Calculated properties

r2SCAN+rVV10 run on Al₀.₅Si₀.₂Hf₀.₁₈La₀.₁₂O₁.₆₉ glass (remark: a learned potential made the glass) finished: mean Born effective charge of aluminum = 2.84 e, mean Born effective charge of hafnium = 4.60 e, mean Born effective charge of lanthanum = 4.04 e, mean Born effective charge of oxygen = -2.01 e, mean Born effective charge of silicon = 3.30 e
r2SCAN+rVV10 run on Al₀.₄₃Si₀.₃₈Zr₀.₁B₀.₀₉OxNy glass (N/(N+O) = 0.16) (remark: a learned potential made the glass) finished: mean Born effective charge of aluminum = 2.82 e, mean Born effective charge of boron = 2.18 e, mean Born effective charge of nitrogen = -2.17 e, mean Born effective charge of oxygen = -1.86 e, mean Born effective charge of silicon = 3.22 e, mean Born effective charge of zirconium = 4.35 e
r2SCAN+rVV10 run on Hf₀.₄₈Y₀.₂Al₀.₁₇La₀.₁₅OxNy glass (N/(N+O) = 0.5) (remark: a learned potential made the glass) finished: mean Born effective charge of aluminum = 2.71 e, mean Born effective charge of hafnium = 4.41 e, mean Born effective charge of lanthanum = 4.24 e, mean Born effective charge of nitrogen = -3.12 e, mean Born effective charge of oxygen = -2.58 e, mean Born effective charge of yttrium = 3.78 e
r2SCAN+rVV10 run on Si₀.₉₄Y₀.₀₆OxNy glass (N/(N+O) = 0.35) (remark: a learned potential made the glass) finished: mean Born effective charge of nitrogen = -2.15 e, mean Born effective charge of oxygen = -1.81 e, mean Born effective charge of silicon = 3.21 e, mean Born effective charge of yttrium = 3.53 e
r2SCAN+rVV10 run on Si₀.₆₆Ca₀.₃₄OxNy glass (N/(N+O) = 0.26) (remark: a learned potential made the glass) finished: mean Born effective charge of calcium = 2.39 e, mean Born effective charge of nitrogen = -2.17 e, mean Born effective charge of oxygen = -1.86 e, mean Born effective charge of silicon = 3.08 e
r2SCAN+rVV10 run on Si₀.₉₃Zr₀.₀₇OxNy glass (N/(N+O) = 0.2) (remark: a learned potential made the glass; the cells have voids) finished: mean Born effective charge of nitrogen = -2.09 e, mean Born effective charge of oxygen = -1.76 e, mean Born effective charge of silicon = 3.25 e, mean Born effective charge of zirconium = 4.09 e
r2SCAN+rVV10 run on Si₀.₈₄Sr₀.₁₆O₁.₈₄ glass (remark: a learned potential made the glass) finished: mean Born effective charge of oxygen = -1.66 e, mean Born effective charge of silicon = 3.18 e, mean Born effective charge of strontium = 2.38 e
r2SCAN+rVV10 run on Al₀.₈Mg₀.₁₄Zr₀.₀₆O₁.₄₆ glass (remark: a learned potential made the glass) finished: mean Born effective charge of aluminum = 2.74 e, mean Born effective charge of magnesium = 2.03 e, mean Born effective charge of oxygen = -1.87 e, mean Born effective charge of zirconium = 4.47 e